Calculated properties

Within r2SCAN, KYb(CO3)2 in C2/c, #15 is found to have an electrons per atom (filled shells, K 3p) of 6.0, a band centre from the valence band top (filled shells, K 3p) of -11.53 eV, an electrons per atom (filled shells, Yb 5d) of 1.2, a band centre from the valence band top (filled shells, Yb 5d) of -4.59 eV, an electrons per atom (filled shells, Yb 4f) of 13.1 and a band centre from the valence band top (filled shells, Yb 4f) of -1.59 eV.
Within r²SCAN+rVV10, C14H18Cl2N2S2 in P21/c, #14 is found to have an electrons per atom (filled shells, C 2p) of 2.8, a band centre from the valence band top (filled shells, C 2p) of -5.49 eV, an electrons per atom (filled shells, H 1s) of 0.6, a band centre from the valence band top (filled shells, H 1s) of -6.10 eV, an electrons per atom (filled shells, N 2p) of 3.5 and a band centre from the valence band top (filled shells, N 2p) of -7.16 eV.
Within r²SCAN+rVV10, C20H20N4 in P-1, #2 is found to have an electrons per atom (filled shells, C 2p) of 2.8, a band centre from the valence band top (filled shells, C 2p) of -5.30 eV, an electrons per atom (filled shells, H 1s) of 0.7, a band centre from the valence band top (filled shells, H 1s) of -5.72 eV, an electrons per atom (filled shells, N 2p) of 3.5 and a band centre from the valence band top (filled shells, N 2p) of -3.74 eV.
Sc2VInC in P4/mmm, #123 was studied in r2SCAN, where its electrons per atom (filled shells, In 5p) equals 2.8, its band centre from the Fermi level (filled shells, In 5p) equals -2.01 eV, its electrons per atom (filled shells, C 2p) equals 3.5 and its band centre from the Fermi level (filled shells, C 2p) equals -3.16 eV.